Computed values

La<sub>2</sub>CoSiGe (#8) by DFT (r2SCAN) => unit-cell volume 455.0 Å³, number of formula units Z 4
V<sub>4</sub>O<sub>7</sub> (#2) by r²SCAN+U+rVV10 => unit cell volume 221.8 Å³, number of atoms in the cell 22
Cr2Bi (I4/mmm) by DFT (r2SCAN) (remark: doubtful) => cell volume V 102.2 Å³, number of formula units Z 2, volume per atom 17.04 Å³
Sc6Sn2S (P-3m1) by DFT-PBEsol => unit-cell volume 190.7 Å³, number of atoms in the cell 9, volume per atom 21.19 Å³